Computed values

| crystal | symmetry | system | functional | result |
|---|---|---|---|---|
| ordered Mg₀.₈Hg₀.₂S | R3m | Va_Hg× defect, Hg-rich limit | r²SCAN | unrelaxed formation energy E_f 2.86 eV |
| YVB₄ | Pbam | Va_Y× defect, Y-rich limit | r²SCAN | unrelaxed formation energy E_f 6.19 eV; ΔM_tot 0.0 μB |
| PbSnS₃ | Pnma | Va_S× defect, 4c site (0.29, 0.25, 0.71), under S-rich conditions | r2SCAN+rVV10 | unrelaxed formation energy E_f 2.45 eV; ΔM_tot 0.0 μB |
| ordered Ga₀.₅Al₀.₅Sb | R3m | Va_Sb× defect, lattice site 3a (0 0 0.63), μ_Sb at the Sb-rich limit | r2SCAN+rVV10 | unrelaxed formation energy E_f 4.02 eV |
| ordered ZnTe₀.₇₅Se₀.₂₅ | P4̄3m | Va_Se× defect, Se-rich limit | r2SCAN+rVV10 | unrelaxed formation energy E_f 4.60 eV; ΔM_tot 0.0 μB |
| Ni₇PdSi₈ | P1̄ | Va_Si× defect, 2i site at (0.21, 0.62, 0.13), Si-rich conditions | r²SCAN | unrelaxed formation energy E_f 1.55 eV; ΔM_tot 0.0 μB |
| petedunnite (CaZnSi2O6) | C2/c | neutral Ca vacancy, Ca-rich | r²SCAN | unrelaxed formation energy E_f 11.23 eV; ΔM_tot 2 μB |
| cubic perovskite SrNbO₃ | Pm3̄m | Va_Nb× defect, Nb-rich limit | r²SCAN | unrelaxed formation energy E_f 5.73 eV; ΔM_tot 0.0 μB |
| monoclinic InVO₄ | C2/m | Va_In× defect, Wyckoff site 4g, x = 0, y = 0.19, z = 0, indium-rich environment | r²SCAN | unrelaxed formation energy E_f 10.84 eV; ΔM_tot 1 μB |
| Mn₂Co₃Al | Cmmm | Va_Co× defect, 2c site (0.5, 0, 0.5), under Co-rich conditions | r²SCAN | unrelaxed formation energy E_f 1.83 eV; ΔM_tot 3.3 μB |
| La2Ru3Ge5 | Ibam | neutral Ge vacancy, site 4b at 0.5 0 0.25, Ge-rich | r²SCAN | unrelaxed formation energy E_f 2.62 eV; ΔM_tot 0.0 μB |
| InPS₄ | I4̄ | Va_P× defect, P-rich limit | r²SCAN | unrelaxed formation energy E_f 7.22 eV; ΔM_tot 1 μB |